- GaGe2Si4As [R3m]: r2SCAN decomposition energy ΔE$_{d}$ (compound minus competing phases) 26 meV per atom